Simulation summary

Compound	Symmetry	Functional	Result
Ni$_6$CuAl	P4/mmm, #123	r²SCAN	magnetic moment 2.9 μB/formula unit
CuMgScS$_3$	R3m, #160	HSE	total magnetic moment per formula unit 0.00 μB